Q: What does PBE give for Li4MoRu3P4 (Amm2, No. 38)?
A: The cell volume V (24 atoms) is 374.4 Å³.

Task: estimate the PBEsol result for Li3YAs2 (P-3m1, No. 164).
Answer: volume of the conventional unit cell 101.8 Å³ and number of formula units Z 1

Task: estimate the SevenNet-0 (machine-learned potential) result for CoNi3Au2Cu2N2 (Fmmm, No. 69).
Answer: volume of the conventional unit cell (Z = 4) 466.6 Å³ and volume per atom 11.66 Å³

Q: What does r2SCAN give for Ti4TaRu3Cu2 (R3m, No. 160)?
A: The unit-cell volume (hexagonal axes, 30 atoms) is 438.9 Å³ and the volume per atom is 14.63 Å³.

Task: estimate the WC result for NiFe (P-6m2, No. 187).
Answer: unit cell volume 21.69 Å³ and number of atoms in the cell 2

Task: estimate the PBEsol result for Zr3Al3C5 (P63/mmc, No. 194).
Answer: unit cell volume 264.6 Å³ and number of atoms in the cell 22

Task: estimate the PET-OMat-S (machine-learned potential) result for Cu2CdSiS2Te2 (Fmm2, No. 42).
Answer: unit-cell volume (Z = 4) 763.1 Å³

Q: What does MACE-MPA-0 (machine-learned potential) give for ZnCd3TeSe3 (R3m, No. 160)?
A: The unit-cell volume (hexagonal axes, 24 atoms) is 719.4 Å³ and the volume per atom is 29.97 Å³.